DFT results

orthorhombic CaV3Sb4 in Fmmm; r2SCAN+rVV10; average volume per atom 21.2 A^3/atom
SnSi2O6 in C2; rigid-ion Morse (force field); average volume per atom 14.8 A^3/atom